Simulation summary

Compound & Symmetry & Case & Method & Result \\
\hline
ReNi5 & P-62m & - & PBEsol & lowest Γ-point phonon frequency excluding acoustic modes (imaginary reported as negative) 144.6 cm^-1 \\
VWSi2C4 & P3m1 & - & PBEsol & lowest Γ-point phonon frequency excluding acoustic modes (imaginary reported as negative) 88.95 cm^-1 \\
CsSiSe3 & P-1 & - & PBEsol & lowest Γ-point phonon frequency excluding acoustic modes (imaginary reported as negative) 39.51 cm^-1; orientationally averaged electronic relative permittivity εr,∞ 6.180; direction-averaged n(0) 2.486 \\
PdCuSbO & P4/nmm & on the lattice of PdCuAsO & MACE-MPA-0 (machine-learned potential) & lowest Γ-point phonon frequency excluding acoustic modes (imaginary reported as negative) 27.89 cm^-1 \\
Li3Cu & Pmm2 & - & HSE06 & lowest Γ-point phonon frequency excluding acoustic modes (imaginary reported as negative) 71.68 cm^-1 \\
KNaMg2Bi2 & P4mm & - & vdW-DF2 & lowest Γ-point phonon frequency excluding acoustic modes (imaginary reported as negative) 47.70 cm^-1 \\
BeHg3S2Se2 & Fmm2 & +2% biaxial strain in the (001) plane, other dimensions held & SevenNet-0+D3(BJ) (machine-learned potential) & lowest Γ-point phonon frequency excluding acoustic modes (imaginary reported as negative) 23.81 cm^-1 \\
BaAs2Te4 & R-3m & - & LDA & lowest Γ-point phonon frequency excluding acoustic modes (imaginary reported as negative) 40.58 cm^-1 \\
In5P2Sb3 & I-4m2 & - & PBEsol & lowest Γ-point phonon frequency excluding acoustic modes (imaginary reported as negative) 32.23 cm^-1 \\
r-BN & - & +2% biaxial strain in the (0001) plane, other dimensions held & r2SCAN+rVV10 & lowest Γ-point phonon frequency excluding acoustic modes (imaginary reported as negative) 767.0 cm^-1 \\
SrMgPtGe2 & I-4m2 & - & PBEsol & lowest Γ-point phonon frequency excluding acoustic modes (imaginary reported as negative) 75.10 cm^-1 \\
CoNi3 & R-3m & - & PBEsol & lowest Γ-point phonon frequency excluding acoustic modes (imaginary reported as negative) 112.0 cm^-1 \\
AlBP2 & P-4m2 & at 8 GPa & r²SCAN & lowest Γ-point phonon frequency excluding acoustic modes (imaginary reported as negative) 188.8 cm^-1 \\
KRbH2F4 & I422 & at 4 GPa & r²SCAN & lowest Γ-point phonon frequency excluding acoustic modes (imaginary reported as negative) 64.26 cm^-1; orientationally averaged electronic relative permittivity εr,∞ 1.980; direction-averaged n(0) 1.407; signed birefringence (nε − nω) -0.017 \\
BaSr5Si2O10 & Fmm2 & -3.6% biaxial strain in the (001) plane & PBEsol & lowest Γ-point phonon frequency excluding acoustic modes (imaginary reported as negative) 49.27 cm^-1; orientationally averaged electronic relative permittivity εr,∞ 3.633; direction-averaged n(0) 1.906 \\
BeCaSnSiP4 & I-4 & - & r²SCAN & lowest Γ-point phonon frequency excluding acoustic modes (imaginary reported as negative) 94.43 cm^-1; orientationally averaged electronic relative permittivity εr,∞ 9.179; direction-averaged n(0) 3.030 \\